Calculated properties

When Ta3ReTc2 (Cmmm) is calculated with r2SCAN, the density is 15.97 g/cm³, the energy above competing phases is 1 meV/atom, the cohesive energy is 7.88 eV/atom and the states at Fermi level is 0.20 per eV per atom.
We ran r2SCAN on L12 TiPd3 (Pm-3m) and found that its density is 10.32 g/cm³, its energy above competing phases is 9 meV/atom, its cohesive energy is 4.89 eV/atom and its states at Fermi level is 0.30 per eV per atom.
We ran r2SCAN on Cu2AlBSe4 (Pc, no. 7) and found that its density is 5.19 g/cm³ and its cohesive energy is 3.92 eV/atom.
When Ba2HfMoO6 (P4/mmm, no. 123) is calculated with r²SCAN+U, the density is 7.60 g/cm³.
When In2Ga3P3S3 (Pmm2, no. 25) is calculated with r2SCAN, the density is 4.09 g/cm³, the energy above competing phases is 32 meV/atom and the cohesive energy is 3.54 eV/atom.
We ran PBE on NaCl-type CeTe and found that its density is 6.86 g/cm³, its energy above competing phases is -149 meV/atom, its cohesive energy is 4.78 eV/atom and its states at Fermi level is 3.20 per eV per atom.
When Gd3Si2H4 (Cmmm, no. 65) is calculated with r2SCAN, the density is 6.77 g/cm³, the cohesive energy is 4.17 eV/atom and the states at Fermi level is 0.17 per eV per atom.
When Mg2Al2Se5 (P-3m1, no. 164) is calculated with r²SCAN+rVV10, the density is 3.97 g/cm³, the energy above competing phases is 17 meV/atom and the cohesive energy is 3.94 eV/atom.